formula; symmetry; case; theory; result
orthorhombic CuLuO3; Pnma; -; r2SCAN+U with independent particles and r2SCAN+U's gap; "spread of the onset of absorption between polarisations 0.04 eV; electronic permittivity by independent particles 11.09; absorption coefficient at 589 nm 42.73 per μm; limiting solar efficiency of a film 50 nm thick 28.5 %"
BaNbF7; P21/m; gap: HSE06, wavelength: 589, thickness: 500; r2SCAN+rVV10 with independent particles and HSE06's gap; "spread of the onset of absorption between polarisations 0.10 eV; absorption coefficient at 589 nm 0.00 per μm; limiting solar efficiency of a film 500 nm thick 0.0 %; electronic permittivity by independent particles 2.57; Abbe number 65.5"
monoclinic Mg2Cs2Te3; C2/m; -; r2SCAN+rVV10 with independent particles and HSE06's gap; "spread of the onset of absorption between polarisations 0.43 eV; electronic permittivity by independent particles 4.63; limiting solar efficiency of a film 500 nm thick 4.2 %; absorption coefficient at 589 nm 0.00 per μm"
orthorhombic RuI3; Pmmn; -; r2SCAN+rVV10 with independent particles and HSE06's gap; "spread of the onset of absorption between polarisations 0.12 eV; electronic permittivity by independent particles 8.52; limiting solar efficiency of a film 30 nm thick 11.6 %; absorption coefficient at 589 nm 8.63 per μm"